Simulation summary

Formula; Symmetry; Method; Remark; Result
LiCaNi2Ga2; No. 63; PBE; -; magnetic moment per formula unit 0.00 μB
Cs2MnF5; No. 123; PBEsol+SOC; -; total magnetic moment 0.00 μB per formula unit
TaFe2As3; No. 31; r2SCAN+rVV10; -; magnetic moment 0.74 μB/formula unit
LiOsWO6; No. 60; r²SCAN; -; magnetic moment per formula unit 0.00 μB
lanthanum niobate (LaNbO4); No. 141; r²SCAN; -; magnetic moment 0.00 μB/formula unit
Y2PtSi3; No. 69; r²SCAN; -; total spin moment 0.00 μB per formula unit
nickel(III) sulfide (Ni2S3); No. 59; r2SCAN+rVV10; -; net magnetic moment 0.00 μB/formula unit
Ba3Sn2; No. 96; r²SCAN; -; total spin moment 0.00 μB/formula unit
ScInO3; No. 73; r²SCAN; -; net moment per formula unit 0.00 μB
Cs2Hg2NiBr8; C2/m; r2SCAN+rVV10; -; total magnetic moment 0.00 μB/formula unit
dolomite-type BaSn(BO3)2; -; PBEsol; -; total magnetic moment per formula unit 0.00 μB
lithium nitridotungstate (Li6WN4); No. 137; r²SCAN; -; total spin moment 0.00 μB per formula unit
Ru2B3; No. 194; r²SCAN; -; total magnetic moment per formula unit 0.00 μB
LuYIr2; No. 225; r²SCAN; -; total magnetic moment 0.1 μB/formula unit
MgCd4Te5; R3m; r2SCAN+rVV10; -; magnetic moment 0.00 μB per formula unit
MgAl2Ge3; P2/m; PBEsol; -; total spin moment 0.00 μB/formula unit
In2Al3As5; No. 5; r2SCANh; -; net magnetic moment 0.00 μB/formula unit
SbI5Cl4; P1; optB86b-vdW; -; net magnetic moment 0.00 μB/formula unit
Pb2Bi2Se4S; No. 164; HSE06+D3; -; total spin moment 0.00 μB/formula unit
LiMg2AlS4; No. 31; r²SCAN; -; net moment 0.00 μB per formula unit
MnFeIr2; No. 119; WC; another spin order may be lower; net moment per formula unit 4.38 μB
BeAl2TiO6; No. 62; r2SCAN+U; -; net magnetic moment per formula unit 0.00 μB
LaOsIr2Al2; No. 65; r²SCAN; the magnetic order is undecided; magnetic moment 0.00 μB per formula unit
La3SbSe3; P213; HSEsol; -; net magnetic moment per formula unit 0.00 μB